## monoclinic RaLa<sub>2</sub>F<sub>8</sub> [No. 12]
DFT-HSE06 results
calculated electronic band gap: 9.03 eV

## hexagonal GdInO<sub>3</sub>
DFT-HSE06 results
calculated electronic band gap: 3.44 eV

## C13H19NO7 [P21]
DFT-HSE06 results
calculated electronic band gap: 4.65 eV

## orthorhombic SiSe<sub>2</sub> [No. 72]
HSE06+D3 results
calculated electronic band gap: 2.94 eV
expt.: SiSe2 (phase not stated): band gap 2.4 eV

## rhombohedral Sn<sub>7</sub>S<sub>2</sub>SeTe<sub>4</sub> [No. 160], at the lattice parameters of Ge<sub>7</sub>S<sub>2</sub>SeTe<sub>4</sub>
DFT (LDA) results
calculated electronic band gap: 0.00 eV

## orthorhombic MoWSi<sub>2</sub>Ge<sub>2</sub> [No. 65]
PBEsol+DMFT results
calculated electronic band gap: 0.00 eV

## monoclinic Na<sub>3</sub>TlFe<sub>2</sub>O<sub>6</sub> [No. 12]
r²SCAN+U results
calculated electronic band gap: 2.13 eV

## monoclinic Sr<sub>6</sub>Se<sub>2</sub>TeS<sub>3</sub> [No. 8]
DFT-HSE06 results
calculated electronic band gap: 2.78 eV

## orthorhombic SiO<sub>2</sub> [No. 20], [100]–[010] shear strain: +2.4%
TASK results
calculated electronic band gap: 8.75 eV
expt.: unstrained SiO2 (phase not stated): band gap 9.0 eV (indirect)

## tetragonal Cs<sub>2</sub>Ac<sub>2</sub>Ti<sub>3</sub>O<sub>10</sub> [No. 139]
DFT-HSE06 results
calculated electronic band gap: 3.42 eV

## triclinic ZrSn<sub>3</sub>Te<sub>5</sub>Se<sub>3</sub> [No. 1]
DFT-HSE06 results
calculated electronic band gap: 0.00 eV

## rhombohedral Co<sub>10</sub>Ge<sub>3</sub>O<sub>16</sub> [No. 166]
DFT-HSE06 results
calculated electronic band gap: 3.36 eV

## BaTa2O6 [P-31m], (10-11) surface, 10.7 Å film
DFT-r2SCAN results
calculated electronic band gap: 4.78 eV
expt.: bulk BaTa2O6 (orthorhombic): band gap 4.1 eV

## triclinic Rb<sub>2</sub>U<sub>3</sub>O<sub>8</sub>(IO<sub>3</sub>)<sub>4</sub> [No. 2]
DFT-HSE06 results
calculated electronic band gap: 4.05 eV

## tetragonal VTiTaO<sub>6</sub> [No. 102]
r²SCAN+rVV10 results
calculated electronic band gap: 0.45 eV

## La₃Ce₂PuN₆ [C2/m, #12]
DFT-HSE06 results
calculated electronic band gap: 0.00 eV

## MnFeSe2I [I41/amd]
r²SCAN+rVV10 results
calculated electronic band gap: 0.00 eV

## tetragonal Sr<sub>2</sub>Zn<sub>3</sub>AlSi<sub>4</sub> [No. 115]
DFT-r2SCAN results
calculated electronic band gap: 0.00 eV

## tetragonal MgV<sub>2</sub>O<sub>4</sub> [No. 88]
DFT-HSE06 results
calculated electronic band gap: 2.80 eV

## LaPtSb [P63/mmc]
DFT-HSE06 results
calculated electronic band gap: 0.00 eV

## Zn3CdIn2P2N8 [P1]
DFT-HSE06 results
calculated electronic band gap: 2.40 eV

## trigonal Sn<sub>2</sub>As<sub>2</sub>Te<sub>5</sub> [No. 164]
DFT-HSE06 results
calculated electronic band gap: 0.29 eV

## monoclinic Ba<sub>2</sub>DyWO<sub>6</sub> [No. 12]
DFT-HSE06 results
remark: 4f levels left out
calculated electronic band gap: 0.88 eV

## tetragonal K<sub>2</sub>Li<sub>2</sub>SeTe [No. 99]
TPSSh results
calculated electronic band gap: 3.24 eV

## FeCoRh [I4mm]
DFT-HSE06 results
calculated electronic band gap: 0.00 eV

## cubic Li<sub>2</sub>MgPb [No. 225]
DFT-HSE06 results
calculated electronic band gap: 0.00 eV

## UCoGa5 [P4/mmm], +1.5% biaxial strain in the (001) plane
DFT-HSE06 results
calculated electronic band gap: 0.00 eV
expt.: unstrained UCoGa5 (P4/mmm): band gap 0 eV (a metal, no gap)

## LaFeMoC2 [I-4m2]
DFT-HSE06 results
calculated electronic band gap: 0.00 eV

## trigonal Bi<sub>4</sub>As<sub>2</sub>Se<sub>3</sub> [No. 164]
DFT-HSE06 results
calculated electronic band gap: 0.62 eV

## orthorhombic Pt<sub>5</sub>Al<sub>6</sub> [No. 71]
SCAN results
calculated electronic band gap: 0.00 eV

## orthorhombic MgCrVO<sub>4</sub> [No. 74]
DFT-HSE06 results
calculated electronic band gap: 2.67 eV

## Cu4InGaAl2S8 [Amm2]
PBE0-1/3 results
calculated electronic band gap: 3.36 eV